Calculated properties

- Ba3Pb3V4O16 (No. 1): r2SCAN cell volume V (Z = 1) 404.0 Å³, volume per atom 15.54 Å³
- TiAu2 (I4/mmm): vdW-DF-cx conventional cell volume (Z = 2) 99.33 Å³
- La2PdPtSn4 (Pm): r2SCAN unit cell volume (Z = 1) 202.6 Å³
- LaScO2Te (No. 107): HSE06 unit cell volume 191.9 Å³, number of atoms in the cell 10
- Sc2MgGeP4 (No. 166): r2SCAN+rVV10 unit cell volume (hexagonal axes) 439.9 Å³, number of formula units Z 3
- NiV2O4(SeO3)2 (P-1): r2SCAN+U unit-cell volume (15 atoms) 179.4 Å³, volume per atom 11.96 Å³
- GaAl3P2As2 (No. 38): r2SCAN unit cell volume 345.5 Å³, number of atoms in the cell 16
- Ti5Si3 (P63/mcm): PBEsol unit cell volume (Z = 2) 240.6 Å³, volume per atom 15.04 Å³
- Cu3SbSe4 (No. 42): MACE-MPA-0 (machine-learned potential) conventional cell volume (32 atoms) 755.4 Å³, volume per atom 23.61 Å³
- PtBr2 (Pa-3): PET-OMat-S (machine-learned potential) unit cell volume (Z = 4) 278.8 Å³
- Cs3RbPd2Te4 (No. 5): PBEsol unit-cell volume (20 atoms) 727.9 Å³, volume per atom 36.39 Å³
- KNaSe6At2 (R3): r2SCAN unit cell volume (hexagonal axes) 1195 Å³, number of formula units Z 3
- Cu5PtNi2 (No. 139): SevenNet-l3i5 (machine-learned potential) conventional cell volume 192.7 Å³, number of formula units Z 2, volume per atom 12.04 Å³
- Ti4CrRh3 (No. 123): r2SCAN unit cell volume 116.2 Å³, number of atoms in the cell 8
- HfSbBi (No. 129): PBEsol unit-cell volume (6 atoms) 151.4 Å³
- Ga5SbP4As2 (No. 8): PBEsol conventional cell volume 526.8 Å³, number of atoms in the cell 24